First-principles data

Q: What does r2SCAN meta-GGA give for Cu2Ca3Si3 (space group Cmcm) (remark: metallic, and in good metals electrons carry most of the heat)?
A: The K/G is 1.67, the speed of longitudinal sound waves is 5.72 km/s, the shear wave velocity is 3.30 km/s, the Debye velocity is 3.67 km/s, the TD is 396 K and the minimum lattice thermal conductivity is 0.90 W/(m·K).